r²SCAN+rVV10 predicts that NbIrS4 (space group Pmn21) (T/K = 300) has a third-order anharmonic force in classically sampled thermal configurations as a percent of the harmonic force of 14, a percent of heat-carrying phonon scattering due to four-phonon processes of 3 and a percentage of lattice thermal conductivity from wave-like tunnelling of 1.
r²SCAN+rVV10 predicts that the (110) face of HgZnTe2 (space group I-42d) (8.9 Å thin film) has a conduction band minimum below the vacuum level of 3.80 eV.
r²SCAN+rVV10 predicts that GeSiAsP (space group P3m1) (T/K = 300) has a median mean free path of heat carriers of 200 nm, a median group velocity of heat-carrying phonons of 2.9 km/s and a median τ of heat-carrying phonons of 70 ps.
r²SCAN gives Sr2Pt2GaAl (space group Ibam) a Fermi-level density of states of 0.60 per eV per atom.